Computed values

Calculations on TaIrCoAl (P4mm) with PBEsol+DMFT yield an electronic heat capacity coefficient γ of 6.180 mJ/(mol K²).
Calculations on Ti6Ru4CuRh (I4/mmm) with PBEsol+DMFT yield an electronic heat capacity coefficient γ of 16.86 mJ/(mol K²).
Calculations on the (0001) surface of Rh7Ni2 (P-31m) (12.8 Å film) with PBEsol+DMFT yield an electronic heat capacity coefficient γ of 64.674 mJ/(mol K²).
Calculations on Ag3RhCo6 (P3m1) with PBEsol+DMFT yield an electronic heat capacity coefficient γ of 174.3 mJ/(mol K²).
Calculations on TaWCoAl6 (P2) with PBEsol+DMFT yield an electronic heat capacity coefficient γ of 9.693 mJ/(mol K²).
Calculations on SrNiAuCd (R3m) with PBEsol+DMFT yield an electronic heat capacity coefficient γ of 5.636 mJ/(mol K²).
With PBEsol+DMFT, we obtain for SrPd2SnP (I4mm) (-2.4% equibiaxial strain in (001)) an electronic heat capacity coefficient γ of 4.395 mJ/(mol K²).
Calculations on CoNi2 (Cmcm) with PBEsol+DMFT yield an electronic heat capacity coefficient γ of 60.60 mJ/(mol K²).
With PBEsol+DMFT, we obtain for the (11-20) surface of VW2CN2 (P-6m2) (4.3 Å film) an electronic heat capacity coefficient γ of 11.682 mJ/(mol K²).
With PBEsol+DMFT, we obtain for ZrNbSi (Ima2) an electronic heat capacity coefficient γ of 4.845 mJ/(mol K²).
With PBEsol+DMFT, we obtain for NbWAu8 (P4/m) an electronic heat capacity coefficient γ of 32.60 mJ/(mol K²).
Calculations on CaCuF6 (C2/m) with PBEsol+DMFT yield an electronic heat capacity coefficient γ of 20.736 mJ/(mol K²).
With PBEsol+DMFT, we obtain for SrPdNiGa5 (Imm2) an electronic heat capacity coefficient γ of 5.400 mJ/(mol K²).
Calculations on Co5Al4 (I4/mmm) with PBEsol+DMFT yield an electronic heat capacity coefficient γ of 53.514 mJ/(mol K²).
Calculations on Hf3V3Nb2Co4 (I4/mmm) with PBEsol+DMFT yield an electronic heat capacity coefficient γ of 74.18 mJ/(mol K²).
Calculations on C40 TiSi2 (P6222) with PBEsol+DMFT yield an electronic heat capacity coefficient γ of 3.159 mJ/(mol K²). Experiment gives TiSi2 (face-centred orthorhombic, Fddd) a Sommerfeld coefficient of 3.36 mJ/(mol K²) (single crystal, low-temperature heat capacity).
Calculations on MgLaNi2P2 (P-3m1) with PBEsol+DMFT yield an electronic heat capacity coefficient γ of 8.358 mJ/(mol K²).
Calculations on YHf2Co3 (P4/mmm) with PBEsol+DMFT yield an electronic heat capacity coefficient γ of 23.424 mJ/(mol K²).
Calculations on VRu3 (Pm-3m) with PBEsol+DMFT yield an electronic heat capacity coefficient γ of 12.492 mJ/(mol K²).
Calculations on BaLaCuS4 (I4mm) with PBEsol+DMFT yield an electronic heat capacity coefficient γ of 4.942 mJ/(mol K²).
With PBEsol+DMFT, we obtain for C32H22CuN8O4S4 (P1) (2 GPa) an electronic heat capacity coefficient γ of 35.78 mJ/(mol K²).
Calculations on Co2AuSn (P4/mmm) (-2% equibiaxial strain in (100)) with PBEsol+DMFT yield an electronic heat capacity coefficient γ of 32.140 mJ/(mol K²).
Calculations on VCoSb (F-43m) (at 2.5 GPa) with PBEsol+DMFT yield an electronic heat capacity coefficient γ of 42.48 mJ/(mol K²).
Calculations on Ti6ZnGa (Pm-3) with PBEsol+DMFT yield an electronic heat capacity coefficient γ of 10.968 mJ/(mol K²).
Calculations on the (110) surface of Hf5VRu4 (P4/mmm) (4.5 Å film) with PBEsol+DMFT (remark: not the ground state) yield an electronic heat capacity coefficient γ of 20.61 mJ/(mol K²).
With PBEsol+DMFT, we obtain for SrRh4P3 (P4/mmm) ([110]–[001] shear strain: +1.2%) an electronic heat capacity coefficient γ of 6.352 mJ/(mol K²).
With PBEsol+DMFT, we obtain for the (001) surface of Fe3Si4 (C2/m) (8.9 Å film) an electronic heat capacity coefficient γ of 44.835 mJ/(mol K²).
With PBEsol+DMFT, we obtain for RuAg (Pmma) an electronic heat capacity coefficient γ of 6.156 mJ/(mol K²).
Calculations on the (110) surface of Ti2NbZn3 (P4/mmm) (7.9 Å film) with PBEsol+DMFT (remark: doubtful: the k-mesh, or the interpolation on it, may be too coarse) yield an electronic heat capacity coefficient γ of 20.424 mJ/(mol K²).
Calculations on Sc2IrCo (P4/mmm) (P4/mmm-type order, 33% pairs of dissimilar atoms) with PBEsol+DMFT yield an electronic heat capacity coefficient γ of 5.684 mJ/(mol K²).
Calculations on Sc3Ti5N8 (R-3m) with PBEsol+DMFT yield an electronic heat capacity coefficient γ of 11.33 mJ/(mol K²).
With PBEsol+DMFT, we obtain for a (110) film of VMnAl2 (ca. 12 Å thick) an electronic heat capacity coefficient γ of 13.436 mJ/(mol K²).